| Formula | Symmetry | Case | Functional | Remark | Substitution energy E$_{sub}$ [eV] |
|---|---|---|---|---|---|
| SrNbIr | P4/nmm | W on the Nb site, 1 in 8 | OFR2 | doubtful: it includes the strain energy of another functional's geometry | 0.89 |
| L12 MnPt$_3$ | - | Nb on the Mn site, 1 in 8 | PBEsol | doubtful | -1.77 |
| CuPN$_2$ | I$\bar{4}$2d | Re on the P site, 1 in 10 | BEEF-vdW | doubtful: it includes the strain energy of another functional's geometry | 2.59 |
| Ti5C4O | R-3m | N substituting for C (site 1 of 2), 1 in 16 | HSE06 | - | -1.41 |
| FeAl3 | P42/mnm | Os substituting for Fe, 1 in 8 | PET-OMat-S (machine-learned potential) | - | -0.22 |
| Ba$_2$YPd$_3$Sb$_4$ | C222 | Pb on the Sb site (site 2 of 3), 1 in 12 | PBEsol | - | 0.61 |
| Hf$_4$ZnGa | P4/mcc | Cd on the Ga site, 1 in 4 | AM05 | doubtful: it includes the strain energy of another functional's geometry | 1.89 |
| TiSnTe$_4$ | I$\bar{4}$ | In on the Sn site, 1 in 5 | MS2 | doubtful: it includes the strain energy of another functional's geometry | 0.28 |